DFT results

Ti<sub>2</sub>RuPdSb<sub>2</sub> (space group I-42d, No. 122)
functional: r²SCAN
maximum squared thickness-shear coupling factor: 6.8 %
maximum e<sub>31</sub>,f of a clamped film: 1.30 C m⁻²
highest piezoelectric harvester figure of merit: 6.2 GPa

BaCaMgBi2 (space group Cmc21)
functional: r2SCAN+rVV10 and r2SCAN
maximum squared thickness-shear coupling factor: 2.1 %
maximum e<sub>31</sub>,f of a clamped film: 0.46 C m⁻²
highest piezoelectric harvester figure of merit: 1.2 GPa

Ag<sub>2</sub>AlBS<sub>4</sub> (space group I-4, No. 82)
functional: r²SCAN
maximum squared thickness-shear coupling factor: 8.2 %
maximum e<sub>31</sub>,f of a clamped film: 0.51 C m⁻²
highest piezoelectric harvester figure of merit: 3.4 GPa